Task: estimate the PBEsol+DMFT at 600 K with a fixed double counting, paramagnetic result for Y2Ti3Ni (No. 166) (double counting: fixed, bands: pbesol, kelvin: 600).
Answer: paramagnetic DMFT band gap 0.0 eV, mass enhancement m*/m from DFT+DMFT 1.20, Sommerfeld coefficient γ per formula unit from DMFT 35.7 mJ/(mol K²), largest dynamically screened local magnetic moment along a single axis in the paramagnetic phase (DMFT) 0.30 Bohr magnetons and largest equal-time local moment along one axis in DMFT 1.69 Bohr magnetons

Task: estimate the PBEsol+DMFT at 600 K with a fixed double counting, paramagnetic result for Ca2YFe4Cu2Ge6 (No. 139) (double counting: fixed, bands: pbesol, kelvin: 600).
Answer: paramagnetic DMFT band gap 0.0 eV, mass enhancement m*/m from DFT+DMFT 3.35, Sommerfeld coefficient γ per formula unit from DMFT 146.2 mJ/(mol K²), largest dynamically screened local magnetic moment along a single axis in the paramagnetic phase (DMFT) 1.65 Bohr magnetons and largest equal-time local moment along one axis in DMFT 2.26 Bohr magnetons